DFT results

Compound	Symmetry	Theory	Result
Y2FeB	R3m	r2SCAN+rVV10	single-crystal elastic constant C11 109 GPa; single-crystal elastic constant C12 64.5 GPa; single-crystal elastic constant C13 22.3 GPa; single-crystal elastic constant C33 109 GPa; single-crystal elastic constant C44 13.9 GPa; single-crystal elastic constant C14 6.1 GPa
Hf6C5O	C2/m	r²SCAN	single-crystal elastic constant C11 489 GPa; single-crystal elastic constant C12 112 GPa; single-crystal elastic constant C13 119 GPa; single-crystal elastic constant C22 499 GPa; single-crystal elastic constant C23 119 GPa; single-crystal elastic constant C33 490 GPa